First-principles data

According to r²SCAN, Sc5Zn4In (P4/mmm, #123) has a closest Sc–Zn contact distance of 2.86 Å and a closest Sc–In contact distance of 3.09 Å.

At the r²SCAN level, Ti5MoC6 (C2/m, #12) shows a closest Ti–C contact distance of 2.15 Å and a closest Mo–C contact distance of 2.16 Å.

According to r²SCAN, Sc2PSe (R-3m, #166) has a closest Sc–P contact distance of 2.61 Å and a closest Sc–Se contact distance of 2.79 Å.

According to r2SCAN+U+rVV10, CsCaMn2Br8 (P-3, #147) has a closest Mn–Br contact distance of 2.45 Å, a closest Ca–Br contact distance of 2.87 Å and a closest Cs–Br contact distance of 3.91 Å.